crystal, symmetry, functional, result
Sc3YGa2N6, No. 8, MACE-MPA-0 (machine-learned potential), conventional cell volume (24 atoms) 333.0 Å³
Sr2AgCuO4, No. 123, r2SCAN, conventional cell volume (8 atoms) 112.4 Å³; volume per atom 14.05 Å³
SrPt2InGe, No. 129, r2SCAN, conventional cell volume 212.3 Å³; number of atoms in the cell 10
YRh8, No. 139, PBE, conventional cell volume 274.7 Å³; number of atoms in the cell 18
SnPt2S6, No. 164, PBE+D3(BJ), conventional cell volume (9 atoms) 172.1 Å³; volume per atom 19.12 Å³
LiI, No. 164, vdW-DF2, conventional cell volume (Z = 2) 138.3 Å³
olivine-type Mg2GeS4, -, r2SCAN, conventional cell volume 576.8 Å³; number of atoms in the cell 28; volume per atom 20.60 Å³
W2MoSiC4, No. 156, PBEsol, conventional cell volume (8 atoms) 95.65 Å³
C10H11NTe, No. 2, r2SCAN+rVV10, conventional cell volume 477.5 Å³; number of atoms in the cell 46
Zn16O15Te, No. 8, B3LYP, conventional cell volume 832.6 Å³; number of atoms in the cell 64
Y2CoRhGa, Imm2, r2SCAN, conventional cell volume 192.8 Å³; number of atoms in the cell 10
Te2O5, No. 4, r2SCAN, conventional cell volume (14 atoms) 199.5 Å³
YIn4P5, No. 119, PET-OMat-S (machine-learned potential), conventional cell volume 548.2 Å³; number of atoms in the cell 20
Au3Mg, No. 221, PBE, conventional cell volume 71.09 Å³; number of atoms in the cell 4
Ga3AlAsBi3, Pmm2, HSE06, conventional cell volume (8 atoms) 236.3 Å³; volume per atom 29.54 Å³
Sc2HfNbAg4, Pmm2, PET-OMat-S (machine-learned potential), conventional cell volume 154.6 Å³; number of formula units Z 1